DFT results

r2SCAN run on CsCl-type GaCo finished: differential Raman cross section per unit volume of the strongest line = 0 ×10⁻⁹ per cm per sr, total Raman efficiency S_tot = 0 ×10⁻⁹ per cm per sr
r2SCAN run on L12 AlTi3 finished: differential Raman cross section per unit volume of the strongest line = 0 ×10⁻⁹ per cm per sr, total Raman efficiency S_tot = 0 ×10⁻⁹ per cm per sr